{"formula": "K₂MgZr₂S₆", "sg": "C2/m", "xc": "r²SCAN+rVV10", "minimum zirconium–sulfur bond distance d_min [angstrom]": 2.57, "minimum magnesium–sulfur bond distance d_min [angstrom]": 2.62, "minimum potassium–sulfur bond distance d_min [angstrom]": 3.13}
{"formula": "Mg₂ZnAl₃", "sg": "R-3m", "xc": "r²SCAN", "minimum zinc–aluminum bond distance d_min [angstrom]": 2.62, "minimum magnesium–aluminum bond distance d_min [angstrom]": 3.07}